TiCoPdGa (space group F-43m) | r2SCAN meta-GGA | unit cell volume: 221.8 Å³ | number of atoms in the cell: 16
Li3V5O10 (space group P1) | r²SCAN+U | unit cell volume (18 atoms): 179.1 Å³
PbZrO4 (space group P2/c) | PBE0 | unit cell volume: 155.8 Å³ | number of formula units Z: 2
Zn2Si2As3P (space group C2) | r2SCAN meta-GGA | unit cell volume: 332.5 Å³ | number of formula units Z: 2 | volume per atom: 20.78 Å³
FeNiSi2O6 (space group R-3) | DFT (PBE) | unit cell volume (hexagonal axes, Z = 3): 326.2 Å³
MgZn3Hf4N8 (space group C2) | MACE-MPA-0 (machine-learned potential) | unit cell volume: 444.6 Å³ | number of formula units Z: 2
BeSiSb2 (space group Aem2) | r2SCAN meta-GGA | unit cell volume (32 atoms): 791.3 Å³
Lu2FeC4 (space group Ibam) | r2SCAN meta-GGA | unit cell volume (28 atoms): 336.6 Å³
RbTl2IBr2 (space group P-3m1) | r²SCAN+rVV10 | unit cell volume: 236.0 Å³ | number of atoms in the cell: 6
double perovskite Ba2ScTaO6 | mBEEF | unit cell volume: 564.6 Å³ | number of atoms in the cell: 40
C8H10 (space group Pbca) | HSE06+D3 (remark: doubtful: two programs disagree under rVV10) | unit cell volume: 674.5 Å³ | number of formula units Z: 4 | volume per atom: 9.368 Å³
Mn2InGa2 (space group Cmmm) | DFT-LDA (remark: not the ground state) | unit cell volume (Z = 2): 150.1 Å³